r2SCAN meta-GGA run on Sr4O(SeO3)Se2 in Pm finished: powder d = 4.52 pm/V, largest d with pump and harmonic polarised alike = 7.97 pm/V, Miller ratio = 0.140 pm/V
r2SCAN+rVV10 run on BaMg5Tl2 in Immm finished: work of adhesion to sapphire(0001) by r2SCAN+rVV10 = 1.85 J/m², wetting ratio with sapphire(0001) by r2SCAN+rVV10 = 1.11
r2SCAN+rVV10 run on LiHfPtGa in F-43m finished: shear modulus = 76 GPa, Young's modulus = 195 GPa
r2SCAN meta-GGA run on SrPb3Po4 in Pm-3m (remark: doubtful) finished: hole mass (harmonic mean over directions) = 0.140 m_e
r2SCAN meta-GGA run on Mn3Al in Fm-3m finished: interband ε2 (0.5 eV) = 22, interband ε2 (0.75 eV) = 23, interband ε2 (1 eV) = 24, interband ε2 (1.25 eV) = 22, interband ε2 (1.5 eV) = 13, interband ε2 (2 eV) = 9.0
r2SCAN+rVV10 run on ordered GeI1.5Br0.5 in C2/m finished: formation energy = -0.4 eV/atom
r2SCAN meta-GGA run on VMnCo4Ga2 in R-3m finished: volume = 12 Å³/atom
r2SCAN+rVV10 run on Ba2VS4(001) surface in P21/m, top layer Ba, then S, from the bulk band edges finished: surface electron affinity = 2.7 eV
r2SCAN+rVV10 with HSE06 band edges run on Ba2P2Se6 in P21/c, Ba vacancy, in the growth that favours it most finished: formation energy with Fermi level at valence band top (charge -2) = 3.44 eV
r2SCAN meta-GGA run on NaCl-type TmN(110) surface, top layer a half layer of TmN, then TmN (remark: 4f levels left out) finished: tensile surface stress averaged over directions = 0.7 N/m
HSE06 + spin-orbit coupling run on PbSe in Cmcm, mobile electrons finished: highest power factor over relaxation time (300 K) = 16 ×10¹⁰ W/(m K² s), highest power factor over relaxation time (600 K) = 54 ×10¹⁰ W/(m K² s), highest power factor over relaxation time (900 K) = 94 ×10¹⁰ W/(m K² s)
r2SCAN meta-GGA run on As2TeSe2 in P21/c finished: density = 4.88 g/cm³, energy above competing phases = -3 meV/atom, cohesive energy = 2.71 eV/atom